r2SCAN gives CaZrNbIr2 (I-4m2) an electronic density of states N(EF) with SO coupling of 0.50 per eV per atom and a cohesive energy Ec including the spin-orbit interaction of 6.02 eV/atom.
r2SCAN gives La2Sn (Pnma) an electronic density of states N(EF) with SO coupling of 0.74 per eV per atom.
r2SCAN gives Ga2Cu2PdNiHf2 (#115) an electronic density of states N(EF) with SO coupling of 0.33 per eV per atom.
r2SCAN gives Th4Si3S (#139) an electronic density of states N(EF) with SO coupling of 0.42 per eV per atom.
r2SCAN predicts that FeMnHf2 (#123) has an electronic density of states N(EF) with SO coupling of 1.03 per eV per atom and a cohesive energy Ec including the spin-orbit interaction of 5.02 eV/atom.
r2SCAN gives SnCo3Zr2 (#194) an electronic density of states N(EF) with SO coupling of 0.51 per eV per atom.
r2SCAN predicts that AlPt5Pd2 (#139) has an electronic density of states N(EF) with SO coupling of 0.88 per eV per atom.
r2SCAN predicts that AuIrTi4 (#123) has an electronic density of states N(EF) with SO coupling of 0.47 per eV per atom.
r2SCAN gives Y6C2TeS3 (#12) an electronic density of states N(EF) with SO coupling of 0.30 per eV per atom.
r2SCAN predicts that PtCa3 (#62) has an electronic density of states N(EF) with SO coupling of 0.56 per eV per atom and a cohesive energy Ec including the spin-orbit interaction of 3.47 eV/atom.
r2SCAN predicts that AgNi3Sr2Sb4 (#115) has an electronic density of states N(EF) with SO coupling of 0.45 per eV per atom.
r2SCAN predicts that Ta3Zr (#65) has an electronic density of states N(EF) with SO coupling of 1.38 per eV per atom and a cohesive energy Ec including the spin-orbit interaction of 6.94 eV/atom.
r²SCAN+rVV10 predicts that BiAu2Sr2Sb (#187) has an electronic density of states N(EF) with SO coupling of 0.04 per eV per atom.
r2SCAN predicts that AuPd5P (#123) has an electronic density of states N(EF) with SO coupling of 0.41 per eV per atom.
r2SCAN predicts that AlPt2Pd3 (#65) has an electronic density of states N(EF) with SO coupling of 0.74 per eV per atom.
r2SCAN predicts that Co2Pt (C2/m) has an electronic density of states N(EF) with SO coupling of 0.82 per eV per atom and a cohesive energy Ec including the spin-orbit interaction of 4.88 eV/atom.
r²SCAN+rVV10 predicts that NbWSe5 (P21/m) has an electronic density of states N(EF) with SO coupling of 0.17 per eV per atom.
r2SCAN predicts that ZnAu2Rh (#123) has an electronic density of states N(EF) with SO coupling of 0.52 per eV per atom.
r2SCAN gives Y8AuIn3 (P63mc) an electronic density of states N(EF) with SO coupling of 0.75 per eV per atom.
r2SCAN gives ZnPtNi (#8) an electronic density of states N(EF) with SO coupling of 0.49 per eV per atom and a cohesive energy Ec including the spin-orbit interaction of 4.07 eV/atom.
r2SCAN predicts that Pt3B2 (#167) has an electronic density of states N(EF) with SO coupling of 0.13 per eV per atom and a cohesive energy Ec including the spin-orbit interaction of 5.78 eV/atom.
r2SCAN predicts that IrFeHf2 (#225) has an electronic density of states N(EF) with SO coupling of 0.35 per eV per atom and a cohesive energy Ec including the spin-orbit interaction of 6.42 eV/atom.
r2SCAN predicts that ZnHf (#221) has an electronic density of states N(EF) with SO coupling of 0.23 per eV per atom and a cohesive energy Ec including the spin-orbit interaction of 3.98 eV/atom.
r2SCAN gives Sn5Cu2La4 (#12) an electronic density of states N(EF) with SO coupling of 0.36 per eV per atom.